DFT results

## trigonal NiCuRb2Cl6 (P-3m1)
MACE-MPA-0 (machine-learned potential) results
conventional cell volume (10 atoms): 263.0 Å³

## tetragonal GaPSe4 (P-42c)
LDA results
remark: doubtful: it relaxed to a cell whose proportions differ from the given one's by over 8%
unit cell volume: 312.1 Å³
number of atoms in the cell: 12